DFT results

- fluorite-type SrCl2 in Fm-3m: r²SCAN crystal cohesive energy 4.30 eV per atom; vs expt.: cohesive energy = 295.2 kcal/mol
- Cs₂Hg₃S₄ in Ibam: r²SCAN crystal cohesive energy 2.35 eV per atom
- dicalcium cuprate in Immm: r²SCAN crystal cohesive energy 5.18 eV per atom